Calculated properties

| formula | space group | functional | remark | result |
|---|---|---|---|---|
| cubic HfAuIn | F-43m, #216 | DFT (r2SCAN) | signs depend on the cell's orientation | piezoelectric coefficient d<sub>14</sub> 3.0 pC/N |
| SrNi2Fe(PO4)3 | Imma | hybrid DFT (HSE06) | - | calculated direct band gap 3.44 eV |
| MgBr<sub>2</sub>(0001) with a PtSe<sub>2</sub>(0001) overlayer | - | r²SCAN+rVV10 with HSE06 band edges | this method failed a lab check: a barrier's change between two metals on one substrate | electron Schottky barrier 2.33 eV; hole Schottky barrier 3.13 eV |
| Ca2AlF7 | Pnma | r²SCAN shifted to the HSE06 gap | - | lowest photon energy with direct absorption coefficient α<sub>dir</sub> ≥ 1 μm⁻¹ 9.88 eV; calculated blueshift of the absorption onset from the bandgap 0.27 eV; lowest photon energy with direct absorption coefficient α<sub>dir</sub> ≥ 10 μm⁻¹ 10.56 eV; direct optical absorption coefficient α at λ = 589 nm 0.00 per μm; ideal solar cell efficiency for a 0.5 μm thick absorber with direct absorption only 0.0 % |